Simulation summary

## Na2LiCu3Si6 (R32, no. 155)
PET-OMat-S (machine-learned potential) results
cell volume V (hexagonal axes): 785.2 Å³
number of formula units Z: 3
volume per atom: 21.81 Å³

## C5H3Cl2HgI2N (C2/c, no. 15)
rVV10 results
cell volume V (Z = 8): 2145 Å³

## Pb5SnSe6 (P-3m1, no. 164)
SG4 results
cell volume V: 333.6 Å³
number of atoms in the cell: 12

## MnP-type palladium monogermanide
MACE-MPA-0 (machine-learned potential) results
cell volume V: 131.8 Å³
number of formula units Z: 4

## ruthenium (Fm-3m, no. 225)
PW91 results
cell volume V (4 atoms): 55.29 Å³

## indium germanate (Fd-3m, no. 227)
MACE-MPA-0 (machine-learned potential) results
cell volume V (88 atoms): 961.4 Å³

## Y2TiRuSi2 (P-4m2, no. 115)
r²SCAN results
cell volume V: 116.1 Å³
number of atoms in the cell: 6

## Co7PdNi2 (P3m1)
GGA-PBEsol results
cell volume V: 108.8 Å³
number of atoms in the cell: 10

## Heusler NbCo2Al (Fm-3m)
SevenNet-0 (machine-learned potential) results
cell volume V (16 atoms): 212.9 Å³

## CoGa2GeO6 (C2/c, no. 15)
r2SCAN+U results
cell volume V: 421.6 Å³
number of atoms in the cell: 40

## Ti4CN3 (Cmmm, no. 65)
GGA-PBEsol results
cell volume V (16 atoms): 150.9 Å³
volume per atom: 9.434 Å³

## CrVO4-type aluminum phosphate
r²SCAN results
cell volume V: 231.8 Å³
number of atoms in the cell: 24
volume per atom: 9.660 Å³

## TiV3In2Ge2 (P3m1, no. 156)
r2SCAN+rVV10 results
cell volume V: 140.4 Å³
number of formula units Z: 1

## BaSr(CN2)I2 (Cm, no. 8)
r2SCAN+rVV10 results
cell volume V (Z = 2): 388.5 Å³

## Te2PtS6 (C2/m, no. 12)
r2SCAN+D3(BJ) results
cell volume V (18 atoms): 428.2 Å³
volume per atom: 23.79 Å³

## Cs2NiAs2 (Immm, no. 71)
r²SCAN results
cell volume V: 322.0 Å³
number of formula units Z: 2
volume per atom: 32.20 Å³

## GaAlSb2 (P-4m2)
DFT-LDA results
cell volume V: 112.4 Å³
number of formula units Z: 1

## CeAl3C3 (P6_3/mmc, no. 194)
r²SCAN results
cell volume V (Z = 2): 179.8 Å³

## bismuth oxybromide (Pnma, no. 62)
rVV10 results
cell volume V (Z = 4): 271.7 Å³

## Ga3P2As (P3m1, no. 156)
r²SCAN results
cell volume V (6 atoms): 126.2 Å³

## Cs3AgO (P6_3/mmc, no. 194)
GGA-PBEsol results
cell volume V: 383.9 Å³
number of atoms in the cell: 10
volume per atom: 38.39 Å³

## Mn11Pt29 (R-3m)
r²SCAN results
cell volume V (hexagonal axes, Z = 6): 3593 Å³

## IrO2 (P42/mnm)
GGA-PBE results
cell volume V: 65.69 Å³
number of formula units Z: 2

## Ag2HgSiS4 (I-4, no. 82)
r2SCAN+rVV10 results
cell volume V: 353.4 Å³
number of formula units Z: 2

## PtNiCo2 (C2/m, no. 12)
EAM (force field) results
cell volume V: 93.83 Å³
number of formula units Z: 2

## MgZn7O8 (Cm)
HSEsol results
cell volume V (32 atoms): 370.2 Å³

## GaSnSb (P-3m1, no. 164)
DFT-LDA results
cell volume V: 178.5 Å³
number of atoms in the cell: 6
volume per atom: 29.75 Å³

## NaRhSe2 (R-3m, no. 166)
HSE results
cell volume V (hexagonal axes): 243.7 Å³
number of atoms in the cell: 12

## Ta2Ni5 (Ibam, no. 72)
r²SCAN results
cell volume V: 348.6 Å³
number of formula units Z: 4

## Sn6SiO8 (F-43m)
MACE-MPA-0 (machine-learned potential) results
cell volume V: 1141 Å³
number of formula units Z: 4

## Cs3WO3F3 (R3, no. 146)
GGA-PBEsol results
cell volume V (hexagonal axes): 635.6 Å³
number of formula units Z: 3
volume per atom: 21.19 Å³

## magnesium bismuthide (C2/m, no. 12)
GGA-PBEsol results
cell volume V (Z = 2): 275.3 Å³